barium samarium indium telluride (Ba2SmInTe5) (No. 36) (r2SCAN+rVV10 optimized structure) was studied in G₀W₀@PBE (remark: 4f levels left out), where its theoretical band gap equals 1.49 eV. In2Ga6Se7S (No. 156) (+1% (0001) biaxial strain, out-of-plane dimension fixed) was studied in r2SCAN+D3(BJ), where its mean distance to the nearest neighbour equals 2.493 Å, its shortest distance from In to its first shell of neighbours equals 2.601 Å and its longest distance from In to its first shell of neighbours equals 2.612 Å. Within DFT-r2SCAN, NaCl-type lanthanum monoxide is found to have a volume of 17.1 Å³ per atom. Y5Ir4Pd (P4/mmm) was studied in DFT-r2SCAN, where its width of hyperbolic range equals 0.00 eV and its mean interband ε2 from 800 to 2500 nm equals 46. tungsten manganese carbide (W2Mn21C6) (No. 225) was studied in DFT-r2SCAN, where its magnetisation equals 0.57 T and its spin polarisation at Fermi level equals 20 %. sulfurous oxychloride (SOCl2) (No. 11) was studied in v2-sregTM, where its hole mass (harmonic mean over directions) equals 2.930 m_e. titanium iron antimonide (Ti4FeSb2) (No. 140) was studied in DFT-r2SCAN, where its sizes of spin moments (with spin-orbit coupling, Ti) equals 0.42 μB and its sizes of spin moments (with spin-orbit coupling, Fe) equals 1.75 μB. Mo4W5 intermetallic (No. 12) (-3% isotropic strain within the (001) plane) was studied in DFT-r2SCAN, where its density of states within about 0.2 eV of the Fermi level equals 0.482 states/eV per atom, its energy relative to the unstrained cell equals 52.95 meV/atom and its mean in-plane stress, positive in tension equals -18.25 GPa. The (105) surface of Li3SrPd (I4mm) was studied in DFT-r2SCAN, where its surface energy equals 0.49 J/m². Within DFT (LDA), Na4Au2PBi (No. 38) is found to have a lowest optical phonon at the zone centre (negative if imaginary) of 42.77 cm⁻¹. Within r2SCAN+rVV10, a film of NbO2(100) on PbZrO3(011) is found to have a work of separation of 1.41 J/m², a shortest distance across of 1.95 Å and an interface dipole of 0.13 eV. Sc2GeO5 (No. 15) was studied in DFT-r2SCAN, where its bulk over shear modulus equals 2.28, its longitudinal sound speed equals 7.84 km/s, its transverse sound speed equals 4.12 km/s, its mean sound speed equals 4.61 km/s, its Debye temperature equals 588 K and its minimum lattice thermal conductivity equals 1.6 W/(m K). Within DFT-r2SCAN, Heusler NdAu2In is found to have a resistivity rise at 300 K of 0.34 % per K, a resistivity at 77 K of 8.0 μΩ cm, a resistivity of 8nm wire along best of three axes at 300 K of 47 μΩ cm, a current weighted mean free path at 300 K of 4.3 nm, a Drude lifetime at 300 K of 4.3 fs and an electronic thermal conductivity by Wiedemann Franz at 300 K of 22 W/(m K). RhPd5Sn2 intermetallic (No. 55) was studied in DFT-r2SCAN, where its nearest neighbours (Rh–Sn) equals 2.77 Å and its nearest neighbours (Pd–Pd) equals 2.80 Å. Within r2SCAN+rVV10, Pm-3m CsBr(110) on Pmc21 AlInN2(100) [wurtzite (11-20)] is found to have a work of separation of 0.44 J/m², a shortest distance across of 2.51 Å and an interface dipole of -1.83 eV. ScTc2O8Cl (No. 164) was studied in DFT-r2SCAN, where its field gradient Vzz (Sc) equals 1.86 ×10²¹ V/m², its field gradient's asymmetry (Sc) equals 0.00, its quadrupole coupling size (Sc) equals 9.92 MHz, its highest NQR line (Sc) equals 2.12 MHz, its field gradient Vzz (Tc) equals 0.63 ×10²¹ V/m² and its field gradient's asymmetry (Tc) equals 0.00.